{"compound": "WTiO5", "space_group": "Pmn21, no. 31", "method": "PBE", "unit cell volume (14 atoms) [Å³]": 189.7}
{"compound": "Ca5BaO6", "space_group": "C2/m, no. 12", "method": "r2SCAN", "unit cell volume (Z = 2) [Å³]": 361.0}
{"compound": "SmFeSn", "space_group": "Pnma", "method": "PBE", "conventional cell volume [Å³]": 266.2, "number of formula units Z": 4}
{"compound": "Co4GeSi3", "space_group": "R3, no. 146", "method": "GFN1-xTB (tight binding)", "conventional cell volume (hexagonal axes) [Å³]": 278.2, "number of formula units Z": 3}
{"compound": "PaS2", "space_group": "Fm-3m", "method": "r2SCAN", "conventional cell volume (Z = 4) [Å³]": 277.1}
{"compound": "SrPtSn2Sb", "space_group": "I4mm", "method": "r2SCAN", "unit cell volume (10 atoms) [Å³]": 266.7, "volume per atom [Å³]": 26.67}
{"compound": "SnHfS2Te2", "space_group": "P3m1, no. 156", "method": "LDA", "unit cell volume (6 atoms) [Å³]": 148.8}
{"compound": "LiMgSeI", "space_group": "R3m", "method": "r2SCAN", "volume of the conventional unit cell (hexagonal axes, Z = 3) [Å³]": 344.8}